First-principles data

compound; space group; method; remark; magnetic moment [μB/formula unit]
GdHfTaO6 (gadolinium hafnium tantalum oxide); P21/c; DFT-r2SCAN; -; 0.00
intermetallic FePtNi6; P4/mmm; DFT-PBE; -; 6.85
Pb2(VO)3(SeO3)5; Pnma; r2SCAN+D3; in its own antiferromagnetic order; 0.00
K2CrCl6 (potassium chromium chloride); Fm-3m; r2SCAN+U+rVV10; -; 2.00
GeCr2VS6; R3; DFT-HSE06; other calculations of this phase find no net moment; 7.07
LaAg8Mn7F48 (lanthanum silver manganese fluoride); P1; r2SCAN+U; the magnetic order is undecided; 12.00
Sc3Ir2Ge3 (scandium iridium germanide); Cmcm; DFT-r2SCAN; -; 0.00
Cu2SiSe3; Cc; r2SCAN+rVV10; -; 0.00
CsZr2AsTe2; P-3m1; DFT-r2SCAN; -; 0.00
intermetallic MnNi3; I4/mmm; DFT-HSE06; -; 5.89
Ag4Fe2O5 (silver iron oxide); Fddd; PBE+U; -; 0.00
RbK2CrO3; C2/m; PBE+U; -; 0.00
Sr2FeTaO6 (strontium iron tantalum oxide); P4/mmm; r2SCAN+SOC; "doubtful: the k-mesh, or the interpolation on it, may be too coarse; other calculations of this phase find no net moment"; 4.70
Sr2Sc3Ge4 (strontium scandium germanide); Pnma; DFT-r2SCAN; the magnetic order is undecided; 0.00
Na2PdF4 (sodium palladium fluoride); P21/c; r2SCAN+rVV10; -; 0.00
LaMgAl3C2N2; C2/m; DFT-r2SCAN; -; 0.00